[r²SCAN] ordered GeS0.8Se0.2 (No. 166): unit cell volume (hexagonal axes) = 603.8 Å³, number of atoms in the cell = 30
[r²SCAN+rVV10] MnCl3 (R-3c): cell volume (hexagonal axes) = 507.1 Å³, number of formula units Z = 6
[GGA-PBEsol] NbO5Ta (No. 6): unit-cell volume (Z = 1) = 96.28 Å³
[GGA-PBEsol] Al5GaN3P3 (No. 8): unit cell volume = 355.3 Å³, number of formula units Z = 2
[r²SCAN] MnMoP2 (No. 194) (remark: doubtful): volume of the unit cell (8 atoms) = 110.6 Å³, volume per atom = 13.82 Å³
[GFN1-xTB (tight binding)] AlB7N8 (No. 44) (remark: doubtful: it relaxed to a cell whose proportions differ from the given one's by over 8%): volume of the unit cell (Z = 2) = 339.7 Å³
[r²SCAN] chalcopyrite LiInTe2 (I-42d): unit cell volume (16 atoms) = 534.2 Å³
[r²SCAN+U+rVV10] Cl6MnNb (No. 15): volume of the unit cell = 794.6 Å³, number of atoms in the cell = 32, volume per atom = 24.83 Å³